Simulation summary

Zr3Co2NiAl3 [No. 189] by DFT (r2SCAN) => shear modulus 73.0 GPa, Young's modulus 187 GPa, Poisson ratio 0.28, density 6.23 g/cm³, hydrostatic bulk modulus 143 GPa, universal anisotropy index 1.3
C15H12AgF3N4O3S [No. 2] by r2SCAN+rVV10 => energy above hull 295 meV/atom, cohesive energy 4.94 eV/atom, density 1.91 g/cm³
Na4Pu3HfS8 [No. 166] by DFT (r2SCAN) => resistivity times mean free path along worst axis 528 ×10⁻¹⁶ Ω m², spin polarisation of current 100 %
BaCaCuO3 [C2/m], at 600 K by DFT (r2SCAN) => lattice thermal conductivity 2.2 W/(m K), isotopically pure lattice thermal conductivity 2.2 W/(m K), lattice thermal conductivity in 100 nm grains 1.9 W/(m K), lattice thermal diffusivity 0.82 mm²/s, isochoric heat capacity 2.73 MJ/(m³ K), heat capacity weighted anharmonic linewidth percent of frequency 6.3
film of WSi2 on CdSe(000-1) by r2SCAN with HSE06 band edges (remark: this method failed a lab check: a barrier's change between two contacts on one III–V crystal; this method failed a lab check: a barrier's change between two nitrides or other such compounds on Si or Ge) => electron barrier -0.116 eV, hole barrier 1.53 eV
Cm AlGa3N4(010) [wurtzite (11-20)] on Fm-3m Ba2MgWO6(111) by r2SCAN+rVV10 => work of separation 1.23 J/m², shortest distance across 1.85 Å, interface dipole 2.87 eV
BiSb7Te12 [No. 12], tin-on-bismuth substitution by r2SCAN+rVV10 with HSE06 band edges => transition level above valence band (0/-1) 0.00 eV, transition level below conduction band (0/-1) 0.48 eV
Sr3NiAu [No. 12] by r2SCAN+rVV10 => volume 34 Å³/atom
GaAl3P2Sb2 [P-4m2], +2% uniaxial strain along [001] by DFT-PBEsol => theoretical smallest direct gap 0.746 eV
HgSnBi2 [No. 166] by r2SCAN+rVV10 => reflectance (450 nm) 88 %, reflectance (550 nm) 88 %, reflectance (633 nm) 87 %, reflectance (650 nm) 87 %
Ba2ScHO3 [No. 107] by hybrid DFT (HSE06) => theoretical band gap 5.0 eV
BaAgSeI [No. 166] by r2SCAN+rVV10 => nearest neighbours (Ag–Se) 2.73 Å, nearest neighbours (Ba–Se) 3.26 Å, nearest neighbours (Ba–I) 3.38 Å
BiRhRuO6 [No. 11] by r2SCAN+rVV10 => net magnetic moment 0.0 μB/atom
Y4InAsTe2 [No. 10] by r2SCAN+rVV10 => plasma frequency 2.33 eV, rms Fermi velocity 4.87 ×10⁵ m/s, resistivity times mean free path 46.4 ×10⁻¹⁶ Ω m², lowest plasma frequency 2.14 eV, highest plasma frequency 2.53 eV, resistivity times mean free path along best axis 42.5 ×10⁻¹⁶ Ω m²
Ni8BP2 [No. 12] by DFT (r2SCAN) => elastic constant (C46) 13.9 GPa
SrIn2Sn [No. 11] by DFT (r2SCAN) => states at the Fermi level 0.29 per eV per atom
Ba2Pt4Sn3Bi [No. 115] by DFT (r2SCAN) => colour CIELAB (L*) 81, colour CIELAB (a*) -2, colour CIELAB (b*) 17, colour CIELAB (C*) 17
Sc2Rh4ZnGa [No. 123] by DFT (r2SCAN) (remark: without LO-TO splitting) => highest zone-center phonon frequency 300 cm-1
Ag2GaBSe4 [No. 82] by r2SCAN+SOC => undoped Seebeck coefficient with scattering by density of states (900 K) -677 μV/K
Y3ZnIn2 [No. 164] by DFT (r2SCAN) => electrons per atom (filled shells, In 5p) 2.4, band centre from the Fermi level (filled shells, In 5p) -2.05 eV
Zn3CuSn3SiP8 [No. 5] by WC => density of states within about 0.4 eV of the Fermi level 0.233 states/eV per atom
hcp Tc, without spin polarization by DFT (r2SCAN) => density 11.45 g/cm³, cohesive energy 6.25 eV/atom, states at Fermi level 0.898 per eV per atom; vs measured: Tc (P63/mmc): cohesive energy 6.85 eV per atom (0 K); Tc (hex, P63/mmc): density 11.5 g/cm³
Na2SrCl4 [No. 63] by r2SCAN+rVV10 => elastic constant (C11) 63.0 GPa, elastic constant (C12) 20.0 GPa, elastic constant (C13) 17.4 GPa, elastic constant (C22) 36.4 GPa, elastic constant (C23) 21.3 GPa, elastic constant (C33) 50.0 GPa
Heusler Ni2NbGa [No. 225] by DFT (r2SCAN) => elastic constant (C11) 227 GPa, elastic constant (C12) 191 GPa, elastic constant (C44) 93.3 GPa
In2Al2NP3 [No. 38], -3% equibiaxial strain in (001) by DFT-PBEsol => theoretical band gap 0.0 eV
Cd3STe2 [No. 44], -1% equibiaxial strain in (001) by r2SCAN+rVV10 => energy relative to the unstrained cell 0.941 meV/atom, mean in-plane stress, positive in tension -0.410 GPa
In2SnTe [No. 122] by DFT (r2SCAN) => shear modulus (Hill average) 16.92 GPa, Young's modulus (Hill average) 43.93 GPa, elastic constant C11 50.17 GPa, elastic constant C12 30.00 GPa, elastic constant C13 28.46 GPa, elastic constant C33 52.69 GPa
Au3SnP7 [P21/m], C on P's site, site 4f at 0.17 0.08 0.83, in the growth that favours it most by r2SCAN with HSE06 band edges => formation energy with Fermi level in mid gap 1.59 eV
chalcopyrite-type ZnSnP2 by revPBE+D3 => formation energy -0.1 eV/atom; vs measured: formation enthalpy -86.6 kJ/mol
monolayer antimonene on PtTe by r2SCAN+rVV10 with HSE06 band edges (remark: this method failed a lab check: a barrier's change between two contacts, against spectra) => electron barrier 1.094 eV, hole barrier 0.376 eV
TiTa3Nb4 [No. 123] by PET-OMat-S (machine-learned potential) => lowest optical phonon at the zone centre (negative if imaginary) 83.48 cm⁻¹
Mg3Sc2Ru [No. 123] by r2SCAN+SOC => volume 21 Å³/atom